Computed values

Within HSE06 hybrid DFT, a Co substitutional on Zn (CoZn) in LiNbO3-type ZnGeO$_3$ (substituted fraction x = 1/8) (remark: doubtful: it includes the strain energy of another functional's geometry) is found to have a substitution energy of -0.1 eV.
Within DD-RSH-CAM, a missing C atom (VC) in LiC$_2$O$_2$ (C2/m, No. 12) (on the 4i (0.36, 0, 0.33) site) is found to have a transition level above valence band (+1/0) of 2.28 eV, a transition level below conduction band (+1/0) of 3.27 eV, a transition level above valence band (0/-1) of 4.09 eV, a transition level below conduction band (0/-1) of 1.46 eV, a transition level above valence band (-1/-2) of 4.91 eV and a transition level below conduction band (-1/-2) of 0.65 eV.
Ag$_2$BiGeO$_5$ (P$\bar{1}$, No. 2) was studied in r2SCAN+rVV10, where its largest atomic moment equals 0.44 μB and its magnetisation equals 0.09 T.
Within r2SCAN meta-GGA, Ba2Sr3Au2 (C2/m) is found to have a volume of 42 Å³ per atom.
Within r2SCAN meta-GGA, PtCu$_2$Ga$_2$ (C2/m, No. 12) is found to have a formation energy of -0.3 eV per atom.
Mg$_3$ZnO$_4$ (P$\bar{4}$3m, No. 215) was studied in r2SCAN meta-GGA (remark: signs depend on the cell's orientation), where its second-harmonic coefficient (d14) equals -1.71 pm/V.
VNiPt$_3$ (C2/c, No. 15) was studied in r2SCAN meta-GGA, where its mean Bader basin volume (V) equals 9.0 Å³, its mean Bader basin volume (Ni) equals 10.6 Å³ and its mean Bader basin volume (Pt) equals 16.8 Å³.
Within r2SCAN meta-GGA, ScFe$_4$Si$_2$ (Pnnm, No. 58) (remark: metallic, and in good metals electrons carry most of the heat) is found to have a bulk over shear modulus of 1.71, a longitudinal sound speed of 6.51 km/s, a transverse sound speed of 3.73 km/s, a mean sound speed of 4.15 km/s, a Debye temperature of 522 K and a minimum lattice thermal conductivity of 1.4 W/(m K).
a (001)-oriented V$_5$Te$_8$ surface (C2/m, No. 12) (terminated by 2 Te over V) was studied in r2SCAN+rVV10, where its work function equals 5.2 eV.
SrCaGaGeN (P21/m) was studied in HSE06 hybrid DFT, where its theoretical least direct gap equals 1.24 eV and its theoretical band gap with spin-orbit coupling equals 0.49 eV.
BaGaAs (C2/m, No. 12) was studied in r2SCAN+rVV10, where its mean Bader charge (Ba) equals 1.28 e, its mean Bader charge (Ga) equals -0.04 e and its mean Bader charge (As) equals -1.24 e.
BaZnOTe (P6$_3$mc, No. 186) (at a temperature of 300 K) was studied in r2SCAN+rVV10, where its median speed (heat carriers along the worst direction) equals 1.3 km/s and its median lifetime (heat carriers along the worst direction) equals 15 ps.
Within r2SCAN meta-GGA, MgAgZnAl$_2$ (I4mm, No. 107) is found to have a resistivity times mean free path along worst axis of 13.0 ×10⁻¹⁶ Ω m².
Within r2SCAN shifted to the HSE06 gap, Ba7Nb4MoO20 (P3m1) is found to have an onset of direct absorption at 1 per μm of 4.71 eV, a theoretical onset above band gap of 0.67 eV, an onset of direct absorption at 10 per μm of 5.20 eV, a direct absorption at 589 nm of 0.00 per μm and an efficiency of an ideal solar cell 0.5 μm thick by direct absorption of 0.0 %.
Within r2SCAN meta-GGA, SnBiP$_2$ (R$\bar{3}$m, No. 166) is found to have a reflectance (450 nm) of 82 %, a reflectance (550 nm) of 78 %, a reflectance (633 nm) of 77 % and a reflectance (650 nm) of 76 %.
Within r2SCAN+rVV10, CaBi$_2$Sb (P4/mmm, No. 123) is found to have a colour CIELAB (L*) of 90, a colour CIELAB (a*) of 1, a colour CIELAB (b*) of 3 and a colour CIELAB (C*) of 3.
C14H18N3OP (Cmc21) was studied in r2SCAN+rVV10, where its energy above hull equals 137 meV/atom, its cohesive energy equals 4.79 eV/atom and its density equals 1.39 g/cm³.
Rb2ZnH4 (Pnma) was studied in r2SCAN meta-GGA, where its energy to give off H2 equals 1.09 eV per molecule and its mass that the first step gives off as H2 equals 1.68 %.
An In substitutional on Mn (InMn) in Sr$_2$MnS$_2$F$_2$ (P$\bar{4}$m2, No. 115) (substituted fraction x = 1/4) was studied in PBEsol+DMFT, where its largest lasting moment of a d shell in the paramagnet equals 4.781 μB and its largest instantaneous moment of a d shell equals 4.804 μB.
Y2Cu12Al5 (R-3m) was studied in r2SCAN meta-GGA, where its colour CIELAB (L*) equals 83, its colour CIELAB (a*) equals -1, its colour CIELAB (b*) equals 15 and its colour CIELAB (C*) equals 15.
La$_6$AgAuO$_{12}$ (C2/m, No. 12) was studied in GGA-PBEsol, where its onset of strong absorption (10 per μm) equals 2.452 eV, its reflectance at 589 nm equals 21.14 %, its refractive index at 589 nm equals 2.677, its extinction coefficient at 589 nm equals 0.244, its refractive index at 193 nm equals 2.256 and its extinction coefficient at 193 nm equals 1.246.
CB electrons in Ba$_8$In$_8$O$_{19}$ (Cm, No. 8) was studied in HSE06 + SOC, where its Seebeck coefficient at 600 K (doping 1e+18 per cm³) equals -504 μV/K, its Seebeck coefficient at 600 K (doping 1e+19 per cm³) equals -308 μV/K, its Seebeck coefficient at 600 K (doping 1e+20 per cm³) equals -132 μV/K and its Seebeck coefficient at 600 K (doping 1e+21 per cm³) equals -19 μV/K.
Pnma NiSi(001) on Cmc21 Bi2GeO5(110) was studied in r2SCAN+rVV10 (remark: this method failed a lab check: work of separation), where its work of separation equals 1.94 J/m².
Within r2SCAN meta-GGA, SrGe$_2$ (Pnma, No. 62) is found to have a bulk modulus of 36 GPa.
K$_2$SrCdI$_6$ (R3, No. 146) was studied in r2SCAN+rVV10, where its volume equals 43 Å³ per atom.
Within r2SCAN+rVV10, a (001)-oriented BaIn$_2$Te$_2$S$_2$ surface (Cccm, No. 66) is found to have a surface energy of 0.4 J/m².
Within r2SCAN+SOC, the (110) surface of MgAuIn (F-43m) (4.5 Å film) is found to have a density of states within about 0.2 eV of the Fermi level of 0.647 states/eV per atom.
Within r2SCAN meta-GGA, Fe3Co4 (I4/mmm) is found to have a log moment slope with log volume of 0.42 and a hydrostatic bulk modulus of 199 GPa.
Ba$_3$SrTe$_2$O$_9$ (P$\bar{3}$m1, No. 164) was studied in r2SCAN meta-GGA, where its electrons per atom (filled shells, Ba 5p) equals 5.9, its band centre from the Fermi level (filled shells, Ba 5p) equals -13.72 eV, its electrons per atom (filled shells, Te 5s) equals 1.1, its band centre from the Fermi level (filled shells, Te 5s) equals -9.87 eV, its electrons per atom (filled shells, Te 5p) equals 1.5 and its band centre from the Fermi level (filled shells, Te 5p) equals -6.97 eV.
Within HSE06 hybrid DFT, MgSnAsP (I2$_1$2$_1$2$_1$, No. 24) is found to have a theoretical least direct gap of 1.72 eV and a theoretical band gap with spin-orbit coupling of 1.66 eV.
V$_6$Si$_5$ (Ibam, No. 72) was studied in r2SCAN meta-GGA, where its mean Bader basin volume (V) equals 10.3 Å³ and its mean Bader basin volume (Si) equals 16.1 Å³.
Within r2SCAN meta-GGA, In6SnBi (P4/mmm) is found to have a width of hyperbolic range of 0.00 eV and a mean interband ε2 from 800 to 2500 nm of 70.